Li4MgP2 (Cmmm)
functional: r2SCAN+D3(BJ)
unit cell volume: 222.0 Å³
number of atoms in the cell: 14

Pd2Co5Mn (I4/mmm)
functional: r2SCAN
unit cell volume (Z = 2): 199.4 Å³

SnSr2H8 (C2/m)
functional: PET-OMAD-S (machine-learned potential)
unit cell volume (22 atoms): 312.9 Å³

Ca2Sr2AsS2Cl (Imm2)
functional: PET-MAD-S 1.6 (machine-learned potential)
unit cell volume (16 atoms): 427.7 Å³